Simulation summary

Calculations on tetragonal NpBr₄F (space group I4/m) with r2SCAN+rVV10 yield an electron effective mass mn* (density of states) of 6.6 m_0, a CB effective density of states at 300 K of 4.3e+20 cm^-3, an energy of the next same-spin conduction band above the lowest conduction band of 0.00 eV, an energy of the opposite-spin conduction band minimum above the CBM of 0.73 eV, an effective mass of holes of 3.3 m_0 and a hole DOS mass mdh of 2.8 m_0.